| formula | space group | theory | result |
|---|---|---|---|
| silver tantalum tungsten oxide AgTaWO6 | #46 | r²SCAN+rVV10 | unit cell volume (36 atoms) 550.8 Å³ |
| CTe2 (carbon ditelluride) | #205 | SCAN+rVV10 | unit cell volume (12 atoms) 419.0 Å³ |
| HfNb8Cd9 intermetallic | #38 | r2SCAN | unit cell volume (Z = 2) 722.9 Å³; volume per atom 20.08 Å³ |
| VMoO5 (vanadyl molybdate) | #85 | PBEsol | unit cell volume 190.2 Å³; number of formula units Z 2 |
| Ti5ReMo2 intermetallic | #25 | PBEsol | unit cell volume (8 atoms) 125.4 Å³ |
| IrCo2Cu2Al10 intermetallic | #99 | PET-OMAD-S (machine-learned potential) | unit cell volume 233.1 Å³; number of atoms in the cell 15 |
| yttrium rhodium silicide Y2Rh3Si | #166 | LDA | unit cell volume (hexagonal axes, 18 atoms) 296.5 Å³ |
| Mg4SSeTe2 | #6 | PET-OMat-S+D3(BJ) (machine-learned potential) | unit cell volume 225.3 Å³; number of formula units Z 1 |
| SrZrO3 (SZO) | #74 | MACE-MPA-0 (machine-learned potential) | unit cell volume 288.4 Å³; number of atoms in the cell 20; volume per atom 14.42 Å³ |
| potassium tantalum selenide KTaSe3 | #186 | r²SCAN+rVV10 | unit cell volume 276.5 Å³; number of atoms in the cell 10 |
| yttrium gallium silicide Y2GaSi2 | #71 | r2SCAN | unit cell volume (10 atoms) 204.5 Å³ |
| Al6Mg9Na8P16Si | #1 | r2SCAN | unit cell volume (Z = 1) 831.2 Å³ |